DFT results

crystal & space group & functional & calculated Eg,dir − Eg (GLLB-SC) [eV] \\
\hline
Ge2SeS & Pmc21 & GLLB-SC & 0.07 \\
Bi2Mg10Te7 & Imm2 & GLLB-SC & 0.01 \\